Calculated properties

Within PBEsol, alpha-PbO2-type SnO2 (space group Pbcn) is found to have a unit cell volume (Z = 4) of 143.6 Å³ and a volume per atom of 11.97 Å³. Within PBEsol, Ga4Al3Sb7 (space group R3m) is found to have a unit cell volume (hexagonal axes, 42 atoms) of 1214 Å³. CoNi (space group P-3m1) was studied in r2SCAN, where its unit cell volume equals 42.36 Å³ and its number of atoms in the cell equals 4. BaAgGe3 (space group I4mm) was studied in rev-vdW-DF2, where its unit cell volume (10 atoms) equals 241.9 Å³. MgAl (space group P-6m2) was studied in PBE, where its unit cell volume (Z = 1) equals 38.83 Å³. Within r2SCAN+U, AgCu5Ge5BO18 (space group P1) is found to have a unit cell volume of 491.7 Å³ and a number of formula units Z of 1. CaYPtCu (space group F-43m) was studied in r2SCAN, where its unit cell volume (16 atoms) equals 333.1 Å³ and its volume per atom equals 20.82 Å³. Within PBEsol, Mg2Cd2ZnS5 (space group R3m) is found to have a unit cell volume (hexagonal axes) of 541.3 Å³ and a number of atoms in the cell of 30. LaCuMgFeO6 (space group Pc) was studied in r2SCAN+U, where its unit cell volume (Z = 2) equals 221.0 Å³. Within r2SCAN, LaIrCuIn5 (space group Imm2) is found to have a unit cell volume of 359.8 Å³ and a number of formula units Z of 2. FeIr4 (space group I4/m) was studied in r2SCAN+rVV10, where its unit cell volume equals 137.3 Å³ and its number of formula units Z equals 2. Within PBEsol, ScBi2AlO6 (space group R-3) is found to have a unit cell volume (hexagonal axes) of 362.3 Å³ and a number of atoms in the cell of 30. ScTiRh4Ge4 (space group Cmmm) was studied in HSE06, where its unit cell volume (20 atoms) equals 321.2 Å³ and its volume per atom equals 16.06 Å³. Within PBE, PdSn4 (space group Ccce) is found to have a unit cell volume (20 atoms) of 496.1 Å³. Within HSE06, Pb4CdS5 (space group Immm) is found to have a unit cell volume of 506.2 Å³, a number of atoms in the cell of 20 and a volume per atom of 25.31 Å³. Within MACE-MPA-0 (machine-learned potential), beta-yttrium disilicate is found to have a unit cell volume of 296.0 Å³ and a number of formula units Z of 2. Within r2SCAN, CaLaAgSeS2 (space group Pnma) is found to have a unit cell volume of 572.9 Å³, a number of formula units Z of 4 and a volume per atom of 23.87 Å³. Th4NiBC2 (space group Amm2) was studied in r2SCAN, where its unit cell volume equals 314.6 Å³ and its number of formula units Z equals 2. Within r2SCAN+U, CuCoF7 (space group Imma) is found to have a unit cell volume of 462.6 Å³ and a number of atoms in the cell of 36. δ-gallium selenide (space group P6_3mc) was studied in rev-vdW-DF2, where its unit cell volume equals 399.4 Å³, its number of atoms in the cell equals 16 and its volume per atom equals 24.96 Å³. Within HSE06, Rb2Zn3S4 (space group Ibam) is found to have a unit cell volume of 885.2 Å³, a number of atoms in the cell of 36 and a volume per atom of 24.59 Å³. delafossite CuFeO2 (space group R-3m) was studied in r2SCAN+rVV10, where its unit cell volume (hexagonal axes, Z = 3) equals 134.2 Å³. palladium dioxide (space group P-3m1) was studied in r2SCAN, where its unit cell volume (Z = 1) equals 35.40 Å³. Within r2SCAN+SOC, Na2MgBr2Cl2 (space group I4/mmm) is found to have a unit cell volume of 364.6 Å³ and a number of atoms in the cell of 14.